ensemble Monte Carlo (on r²SCAN's valleys corrected by HSE06) run on monoclinic Cu3PSe3S (No. 8) finished: electron drift velocity v_d at E = 100 kV/cm = 0.55 10⁷ cm/s